Pt5Cd (C2/m)
functional: DFT-PBEsol
volume of the unit cell: 185.9 Å³
number of atoms in the cell: 12

orthorhombic La3Rh4Ga4 (Immm)
functional: BEEF-vdW
conventional cell volume: 473.2 Å³
number of formula units Z: 2

tetragonal TiSnO3 (I4/m)
functional: DFT-r2SCAN
cell volume V: 575.6 Å³
number of atoms in the cell: 40

triclinic ZnInAlSe3S (P1)
functional: DFT-HSE06
conventional cell volume: 178.1 Å³
number of atoms in the cell: 7

tetragonal YNi2P2 (I4/mmm)
functional: vdW-DF
conventional cell volume (10 atoms): 149.2 Å³

orthorhombic SrCa3O4 (Cmmm)
functional: DFT-HSE06
cell volume V: 234.2 Å³
number of formula units Z: 2

tetragonal CaTi3N4 (I4/mmm)
functional: DFT-r2SCAN
unit cell volume: 166.6 Å³
number of atoms in the cell: 16

orthorhombic In2Te5 (Cmc2_1)
functional: r2SCAN+D3(BJ)
volume of the conventional unit cell (Z = 4): 984.0 Å³
volume per atom: 35.14 Å³

monoclinic Na2Fe3Si3 (P2_1/m)
functional: DFT-r2SCAN
unit-cell volume (16 atoms): 257.9 Å³

monoclinic Pb5GeTe6 (C2/m)
functional: SCAN+rVV10
unit cell volume (Z = 2): 780.0 Å³

monoclinic Sn3Bi6Sb2As (C2/m)
functional: optPBE-vdW
cell volume: 772.3 Å³
number of atoms in the cell: 24
volume per atom: 32.18 Å³

rhombohedral CsTl2BiF6 (R3)
functional: DFT-HSE06
remark: doubtful: two programs disagree under PBEsol
unit cell volume (hexagonal axes, 30 atoms): 712.1 Å³

orthorhombic AlGaPAs (Pmc2_1)
functional: PBE+D3
unit-cell volume: 176.1 Å³
number of formula units Z: 2

LaCrO3 (Pnma)
functional: DFT-HSE06
cell volume V (20 atoms): 233.8 Å³

Ir3CuAl3 (R3m)
functional: MACE-MPA-0 (machine-learned potential)
unit cell volume (hexagonal axes, Z = 3): 300.8 Å³
volume per atom: 14.32 Å³

trigonal Mg4Zn2Se5Te (P3m1)
functional: BEEF-vdW
unit cell volume (Z = 1): 327.2 Å³